DFT results

At the CHGNet 0.3.0 (machine-learned potential) level, Hf3TiO8 (Immm) shows a volume of the conventional unit cell of 293.0 Å³ and a number of formula units Z of 2. At the r2SCAN level, Mg2ZrSnN4 (P2/m) shows a cell volume V of 90.75 Å³ and a number of atoms in the cell of 8. At the vdW-DF-C09 level, PtAg2CuAl4 (P3m1) shows a unit cell volume (8 atoms) of 127.2 Å³ and a volume per atom of 15.90 Å³. According to r2SCAN, KTe2O6 (C2/m) has a volume of the unit cell of 1049 Å³ and a number of formula units Z of 8. At the r2SCAN+rVV10 level, Sb2B3N3P2 (R3m) shows a volume of the conventional unit cell (hexagonal axes) of 361.0 Å³ and a number of atoms in the cell of 30. According to r2SCAN, PdSe (P42/mbc) has a unit-cell volume of 963.8 Å³ and a number of atoms in the cell of 48. At the PBEsol level, Y2Ru3RhB4C2 (C222) shows a conventional cell volume of 291.1 Å³ and a number of formula units Z of 2. According to r2SCAN, CsLuS2 (P63/mmc) has a unit-cell volume of 222.0 Å³ and a number of atoms in the cell of 8.